Computed values

Calculations on a substitutional Cl impurity at the S site (Cl_S) in rock-salt CaS (space group Fm-3m, No. 225) with r²SCAN with HSE06 band edges yield a (+1/0) CTL above the VBM of 3.37 eV and a (+1/0) CTL below the CBM of 0.05 eV.
With r²SCAN with HSE06 band edges, we obtain for a vacant Ag site (Va_Ag) in TbErAg2Se4 (space group Cmm2, No. 35) (remark: 4f levels left out) a (0/-1) CTL above the VBM of 0.02 eV and a (0/-1) CTL below the CBM of 1.80 eV.
Calculations on a S-on-C antisite defect (S_C) in Al2CS (space group P-4m2, No. 115) with r²SCAN with HSE06 band edges (remark: further charges may be stable; Its formation energy is below zero at every Fermi level, so either the crystal takes up this defect in bulk, or a competing phase that would limit it isn't listed) yield a (+2/+1) CTL above the VBM of 1.04 eV, a (+2/+1) CTL below the CBM of 0.15 eV, a (+1/0) CTL above the VBM of 1.15 eV and a (+1/0) CTL below the CBM of 0.04 eV.
Calculations on a substitutional N impurity at the S site (N_S) in Bi3In4S10 (space group P-1, No. 2) (site 2i at 0.37 0.52 0.9) with r²SCAN with HSE06 band edges yield a (+3/-1) CTL above the VBM of 0.55 eV and a (+3/-1) CTL below the CBM of 1.03 eV.
With r²SCAN with HSE06 band edges, we obtain for a substitutional F impurity at the S site (F_S) in argyrodite-type Ag7TaS6 (space group Pc, No. 7) (site 2a at 0.94 0.25 0.36) a (+1/-1) CTL above the VBM of 1.54 eV and a (+1/-1) CTL below the CBM of 0.15 eV.
Calculations on a vacant Ba site (Va_Ba) in Ba3ZnPtO6 (space group R-3c, No. 167) with r²SCAN with HSE06 band edges (remark: further charges may be stable) yield a (-1/-2) CTL above the VBM of 0.88 eV and a (-1/-2) CTL below the CBM of 3.44 eV.
With HSE06 hybrid DFT, we obtain for a substitutional Ba impurity at the K site (Ba_K) in KLaTe2 (space group R-3m, No. 166) a (+1/0) CTL above the VBM of 2.14 eV and a (+1/0) CTL below the CBM of 0.06 eV.
Calculations on Sb on Te's site in RuTe2 (space group Pa-3) with r²SCAN with HSE06 band edges yield a (0/-1) CTL above the VBM of 0.03 eV and a (0/-1) CTL below the CBM of 0.71 eV.